Computed values

NbVSi2 (Cmmm) was studied in GGA-PBE, where its unit cell volume (8 atoms) equals 116.2 Å³ and its volume per atom equals 14.53 Å³.
Within r2SCAN+rVV10, Rb3CeTh2Se6 (C2/m) is found to have a unit cell volume of 764.9 Å³ and a number of atoms in the cell of 24.
Within r2SCAN+D3(BJ), Se2F (C2/m) is found to have a unit cell volume of 226.0 Å³ and a number of atoms in the cell of 12.
Within r²SCAN, Ta2Co2InSb (I-42d) is found to have a unit cell volume (Z = 4) of 413.8 Å³.
ZrMoN2 (P-6m2) was studied in GGA-PBEsol, where its unit cell volume (4 atoms) equals 42.86 Å³ and its volume per atom equals 10.71 Å³.
SrTlGaP2 (C2/m) was studied in r2SCAN50+SOC, where its unit cell volume equals 481.9 Å³ and its number of atoms in the cell equals 20.
Within r²SCAN, CeCoSi2 (Cmcm) is found to have a unit cell volume of 265.6 Å³ and a number of atoms in the cell of 16.
LiGaSn2O6 (R3) was studied in SevenNet-0 (machine-learned potential), where its unit cell volume (hexagonal axes, 30 atoms) equals 341.5 Å³.
Within vdW-DF-C09, ScGaAlN3 (I4mm) is found to have a unit cell volume (12 atoms) of 119.0 Å³ and a volume per atom of 9.913 Å³.
InGaO3 (C2/m) was studied in GGA-PBEsol, where its unit cell volume (20 atoms) equals 231.7 Å³ and its volume per atom equals 11.58 Å³.
La3Ga11 (Immm) was studied in r²SCAN, where its unit cell volume (28 atoms) equals 576.2 Å³.
Within r2SCAN+rVV10, SBr3Cl (I-43m) is found to have a unit cell volume (40 atoms) of 1114 Å³ and a volume per atom of 27.85 Å³.
ZrTi5C4 (P3m1) was studied in GGA-PBEsol, where its unit cell volume equals 125.6 Å³ and its number of formula units Z equals 1.
Within r²SCAN, KAs4O6Br (P6/mmm) is found to have a unit cell volume (12 atoms) of 216.9 Å³.
Within r²SCAN, Pb5O4(SO4) (P21/c) is found to have a unit cell volume (56 atoms) of 1020 Å³ and a volume per atom of 18.21 Å³.
CuSb (Fm-3m) was studied in HSE, where its unit cell volume equals 157.3 Å³ and its number of formula units Z equals 4.
Ni2AlSi2 (P-3m1) was studied in r2SCAN+rVV10, where its unit cell volume equals 62.19 Å³ and its number of formula units Z equals 1.
Ta2WTi (Fm-3m) was studied in HSE, where its unit cell volume (Z = 4) equals 272.7 Å³ and its volume per atom equals 17.04 Å³.
Within r2SCAN+rVV10, Cs2CdPdCl6 (I4/mmm) is found to have a unit cell volume of 561.6 Å³ and a number of atoms in the cell of 20.
Pd2Zn (I4/mmm) was studied in r²SCAN, where its unit cell volume (6 atoms) equals 85.50 Å³.
Ag2HgSiS2Se2 (C2) was studied in PET-OMat-S (machine-learned potential), where its unit cell volume equals 394.8 Å³ and its number of formula units Z equals 2.
Within r2SCAN+rVV10, Cs2TiTe3 (Cmcm) is found to have a unit cell volume (24 atoms) of 999.1 Å³ and a volume per atom of 41.63 Å³.
Within r²SCAN, YAlSi2 (P-3m1) is found to have a unit cell volume (Z = 2) of 157.3 Å³ and a volume per atom of 19.66 Å³.
Within r²SCAN, La3Pd2Al4 (C2/m) is found to have a unit cell volume (18 atoms) of 422.6 Å³.